Calculated properties

With GGA-PBE, we obtain for monoclinic HfVNb₂N₄ (P2/m) a volume of the unit cell (Z = 1) of 84.18 Å³.
With r²SCAN, we obtain for KGeI3 (R3m) a unit cell volume (hexagonal axes, Z = 3) of 668.9 Å³ and a volume per atom of 44.59 Å³.
With PET-OMat-S (machine-learned potential), we obtain for rhombohedral Pb₄S₃ (R-3m) a unit cell volume (hexagonal axes, 21 atoms) of 592.1 Å³.
With GGA-PBE, we obtain for monoclinic BaHgPb (C2/m) a unit cell volume of 417.9 Å³ and a number of formula units Z of 4.